Computed values

NaInTe2 in I4/mcm
functional: revPBE+D3
unit cell volume (Z = 4): 465.4 Å³

CuGaAl in F-43m
functional: optB86b-vdW
unit cell volume: 190.4 Å³
number of atoms in the cell: 12